LaZrNi<sub>2</sub>Ge<sub>2</sub> (P-3m1); r²SCAN; cell volume V: 110.3 Å³; number of atoms in the cell: 6
PtPdSi (F-43m); PBEsol; cell volume V (12 atoms): 181.7 Å³
Y<sub>2</sub>AgSi (Fm-3m); LDA; cell volume V (16 atoms): 339.2 Å³; volume per atom: 21.20 Å³
CaB<sub>2</sub>ZrO<sub>6</sub> (R-3c); r²SCAN; cell volume V (hexagonal axes, 60 atoms): 687.2 Å³
Ir<sub>6</sub>GeSi<sub>2</sub> (P-62m); MACE-MPA-0 (machine-learned potential); cell volume V (9 atoms): 129.2 Å³; volume per atom: 14.36 Å³
Ta<sub>4</sub>Si<sub>3</sub>Ge (C2/m); r²SCAN; cell volume V: 256.6 Å³; number of formula units Z: 2; volume per atom: 16.04 Å³
Mn<sub>2</sub>Pd<sub>9</sub>Sb (P4/mmm); r²SCAN; cell volume V (12 atoms): 183.6 Å³
ZnTlAlSeTe<sub>3</sub> (P1); r2SCAN+SOC; cell volume V: 219.1 Å³; number of formula units Z: 1
Cu4CdHgSn2Te8 (Amm2); PET-MAD-S 1.6+D3(BJ) (machine-learned potential); cell volume V: 953.0 Å³; number of formula units Z: 2; volume per atom: 29.78 Å³
MgCdSe<sub>2</sub> (I-42d); r2SCAN+rVV10; cell volume V (16 atoms): 434.6 Å³; volume per atom: 27.16 Å³
barium zinc oxide (BaZnO<sub>2</sub>) (P3<sub>1</sub>21); vdW-DF-cx; cell volume V: 199.7 Å³; number of formula units Z: 3; volume per atom: 16.65 Å³
VPt (Pm-3m); PBEsol; cell volume V (2 atoms): 29.17 Å³
Ag<sub>2</sub>GaAlS<sub>4</sub> (I-4); r²SCAN; cell volume V: 341.9 Å³; number of formula units Z: 2
rutile GeO2 (P42/mnm); PBE; cell volume V (6 atoms): 58.31 Å³
Hg<sub>4</sub>Se<sub>3</sub>S (P-43m); BLYP; cell volume V: 259.3 Å³; number of formula units Z: 1; volume per atom: 32.41 Å³
Zn2HgGe3As6 (C2); WC; cell volume V (24 atoms): 577.1 Å³